* lanthanum copper oxide LaCu₃O₄ (space group #223): r2SCAN conventional cell volume 189.8 Å³, number of formula units Z 2
* Cs2Li4PSb (space group Pmm2): PBEsol+D4 conventional cell volume 215.1 Å³, number of atoms in the cell 8
* CsAgF5 (space group C2/m): PBEsol unit-cell volume (Z = 2) 252.3 Å³
* C₃Cs₂N₃Ni (space group #82): r2SCAN unit cell volume (36 atoms) 1059 Å³
* palladium gold silicide PdAuSi (space group #216): r2SCAN conventional cell volume 198.1 Å³, number of formula units Z 4
* C₈H₈N₂O₂ (space group #15): rVV10 cell volume V (80 atoms) 722.9 Å³
* CaMnC (space group P42/mmc): PBE volume of the unit cell 102.2 Å³, number of formula units Z 2
* GaAlP2 (space group P3m1): PBE cell volume V 166.9 Å³, number of atoms in the cell 8
* LaTaO₄ (lanthanum orthotantalate) (space group #15): r2SCAN cell volume V (24 atoms) 331.7 Å³, volume per atom 13.82 Å³
* Fe6RuAl8 (space group P4/mmm): r2SCAN cell volume V 199.8 Å³, number of formula units Z 1, volume per atom 13.32 Å³
* zinc germanide Zn₃Ge₂ (space group #127): PBE unit cell volume (10 atoms) 182.5 Å³
* terbium zinc germanide Tb₄Zn₅Ge₆ (space group #36): r2SCAN unit cell volume 1220 Å³, number of atoms in the cell 60, volume per atom 20.33 Å³
* magnesium cadmium zinc sulfide MgCd₂ZnS₄ (space group #160): GAM cell volume V (hexagonal axes, 24 atoms) 584.5 Å³, volume per atom 24.36 Å³
* silver gold ruthenium selenide AgAuRu₂Se₅ (space group #29): r2SCAN+rVV10 conventional cell volume (72 atoms) 1320 Å³
* Hf₂S₃Se₅Zr₂ (space group #156): MACE-MPA-0+D3(BJ) (machine-learned potential) conventional cell volume (12 atoms) 279.6 Å³
* thallium vanadium bromide Tl₃V₂Br₉ (space group #164): r2SCAN+U+rVV10 cell volume V (14 atoms) 406.4 Å³
* hafnium zirconium tantalum silicide HfZr₂TaSi₄ (space group #25): LAK unit-cell volume 143.0 Å³, number of atoms in the cell 8
* Ti-Co compound Ti₃Co (space group #71): HSE06 unit cell volume (Z = 2) 117.6 Å³
* Br₂Cs₃I (space group #187): LDA cell volume V 273.4 Å³, number of atoms in the cell 6
* Mg-Y-Ni compound MgY₂Ni (space group #65): r2SCAN cell volume (8 atoms) 188.3 Å³
* As₃N₅ (space group #44): SevenNet-0 (machine-learned potential) unit cell volume (Z = 2) 192.3 Å³
* FeOSSr (space group #11): r2SCAN volume of the unit cell 143.2 Å³, number of atoms in the cell 8, volume per atom 17.90 Å³
* Ca3Cu3Ga8 (space group C2/m): r2SCAN cell volume (Z = 2) 501.2 Å³, volume per atom 17.90 Å³
* Y-Pt compound Y₈Pt (space group #189): r2SCAN volume of the unit cell (9 atoms) 274.1 Å³